Sc3Ga (I4/mmm, #139) / PET-OMat-S (machine-learned potential) / formation energy: -0.27 eV per atom
GdMo16O44 (P1) / r²SCAN+U / formation energy: -2.04 eV per atom
Mg3Zn3Se5Te (P3m1) / PBEsol / formation energy: -0.88 eV per atom
Ir2S3 (Pbcn, #60) / LDA / formation energy: -0.53 eV per atom; vs expt.: formation enthalpy -58.4 kcal/mol (298 K)